LiYMgWN4 (P21/c, monoclinic)
functional: r²SCAN
magnetic moment: 0.00 Bohr magnetons per atom

cubic perovskite strontium metasilicate
functional: HSE06
computed Eg (direct): 5.41 eV
computed Eg (with SOC): 4.73 eV

C26H34N2O4 (P1)
functional: r²SCAN+rVV10
average volume per atom: 8.6 Å³/atom

Co3Pt13 (Amm2, orthorhombic)
functional: r²SCAN
shortest Co–Co distance: 2.66 Å
Co–Pt nearest-neighbor distance: 2.66 Å
shortest Pt–Pt distance: 2.68 Å

monoclinic indium vanadate (C2/m, monoclinic), (110) surface
functional: r²SCAN
r2SCAN E_ads(H2, molecular): -0.10 eV

ScZn2In (Amm2, orthorhombic)
functional: r²SCAN
Sc 3d partial density of states at the Fermi level per eV per Sc atom: 0.77
Zn 3d partial density of states at the Fermi level per eV per Zn atom: 0.008
In 5s partial density of states at the Fermi level per eV per In atom: 0.017
In 5p partial density of states at the Fermi level per eV per In atom: 0.27

AgTe5 (Cmcm, orthorhombic)
functional: r²SCAN+rVV10
magnetic moment: 0.00 Bohr magnetons per atom

ZrHf2S2Se4 (C2/m, monoclinic)
functional: r²SCAN+rVV10
average volume per atom: 24.5 Å³/atom